Calculated properties

r2SCAN+rVV10 predicts that CmTeI (Pmmn, no. 59) has a minimum Cm–I interatomic distance of 3.09 Å and a minimum Cm–Te interatomic distance of 3.10 Å.
r²SCAN gives MgO (P42/mnm) a Mg–O nearest-neighbor distance of 1.95 Å.
r²SCAN predicts that AgPt3Sr2Sb4 (P-4m2, no. 115) has a Pt–Sb nearest-neighbor distance of 2.64 Å, an Ag–Sb nearest-neighbor distance of 2.77 Å and a Sr–Sb nearest-neighbor distance of 3.52 Å.
r2SCAN+U gives Y2NiTiO6 (R3) a Ti–O nearest-neighbor distance of 1.92 Å, a Ni–O nearest-neighbor distance of 2.04 Å and an Y–O nearest-neighbor distance of 2.21 Å.